## platinum diphosphide (PtP₂) [No. 58]
r2SCAN meta-GGA results
average on-site IFC (Pt): 332 N/m
average on-site IFC (P): 266 N/m

## Sr₃MoO₆ [No. 14], (101̄) slab, outermost layer O, subsurface O, O and Sr, from the bulk band edges
HSE06 hybrid DFT results
E_vac − E_CBM: 2.92 eV

## rocksalt yttrium monobismuthide
r²SCAN+rVV10 results
total DOS at the Fermi energy calculated with SOC: 0.15 per eV per atom

## CaRhO3 [P21/m]
r2SCAN meta-GGA results
shear modulus μ: 76.0 GPa
Young's modulus E: 197 GPa
Poisson's ratio: 0.29
density ρ: 5.69 g cm⁻³
incompressibility K: 156 GPa
universal anisotropy index A^U: 0.59

## NbMo₃ [No. 225]
r²SCAN+rVV10, from the Fermi surface results
mean plasma energy ħω_p: 7.61 eV

## ordered Sc₀.₅Al₀.₅N [No. 129]
r2SCAN meta-GGA results
remark: doubtful: two programs disagree under PBEsol
frequency of the lowest Γ-point optical mode (negative values denote imaginary frequencies): 95.52 cm-1

## Ag₂SnTeS₂ [No. 36]
HSE06+D3 results
theoretical Eg^dir: 1.23 eV
theoretical band gap including spin-orbit coupling: 1.17 eV
density ρ: 5.59 g cm⁻³
energy relative to the most stable decomposition products: 104 meV/atom

## Er₂Rh₂Th₂HfO₁₂ [No. 12]
r2SCAN meta-GGA results
remark: 4f moments left out
net magnetization: 0.00 μB per atom